When In2GaAl9Sb12 (space group Pm) is calculated with r2SCAN+rVV10, the unit-cell volume (24 atoms) is 719.0 Å³ and the volume per atom is 29.96 Å³. We ran Stillinger-Weber (force field) on Cd3HgS3Se (space group P3m1) and found that its unit-cell volume (8 atoms) is 205.0 Å³ and its volume per atom is 25.62 Å³. We ran r2SCAN on rhombohedral Au₆TeO₆ (space group #148) and found that its unit-cell volume (hexagonal axes, 39 atoms) is 601.9 Å³ and its volume per atom is 15.43 Å³. When orthorhombic NaSc₃S₄ (space group #65) is calculated with r2SCAN+rVV10, the unit-cell volume is 291.7 Å³ and the number of formula units Z is 2. When trigonal Co₅Ir (space group #164) is calculated with r2SCAN, the unit-cell volume is 140.0 Å³ and the number of formula units Z is 2. We ran LDA on monoclinic SnGe₁₃ (space group #8) and found that its unit-cell volume is 632.0 Å³, its number of atoms in the cell is 28 and its volume per atom is 22.57 Å³. We ran r2SCAN on tetragonal Tm₂In₃ (space group #83) and found that its unit-cell volume is 249.2 Å³ and its number of formula units Z is 2. When hexagonal TaIn₂ (space group #180) is calculated with HSE06, the unit-cell volume is 187.6 Å³ and the number of atoms in the cell is 9. When monoclinic Ni₃PdB₂ (space group #6) is calculated with MACE-MPA-0 (machine-learned potential), the unit-cell volume is 61.66 Å³, the number of formula units Z is 1 and the volume per atom is 10.28 Å³. We ran r2SCAN on orthorhombic MgAgAl (space group #62) and found that its unit-cell volume (Z = 4) is 219.1 Å³. When MgZr6Sb2 (space group P-62m) is calculated with r2SCAN, the unit-cell volume (Z = 1) is 204.5 Å³. We ran PET-OMat-S (machine-learned potential) on monoclinic MnNi₃Ga (space group #15) and found that its unit-cell volume (20 atoms) is 234.1 Å³.